{"formula": "Sc2RuIr", "sg": "Fm-3m", "xc": "r2SCAN", "electrical resistivity due to phonon scattering at 300 K in the direction of highest conductivity, calculated with r²SCAN [μΩ-cm]": 3.54}
{"formula": "NdB2C", "sg": "Pmma", "xc": "r2SCAN", "electrical resistivity due to phonon scattering at 300 K in the direction of highest conductivity, calculated with r²SCAN [μΩ-cm]": 15.96}
{"formula": "AlC2Ti3", "sg": "#194", "xc": "r2SCAN", "electrical resistivity due to phonon scattering at 300 K in the direction of highest conductivity, calculated with r²SCAN [μΩ-cm]": 12.36}
{"formula": "Ga9Rh2Sc3", "sg": "#71", "xc": "r2SCAN", "electrical resistivity due to phonon scattering at 300 K in the direction of highest conductivity, calculated with r²SCAN [μΩ-cm]": 31.24}